First-principles data

We ran r2SCAN+U on NaVF$_3$ (Cc) and found that its calculated density is 3.27 g cm⁻³.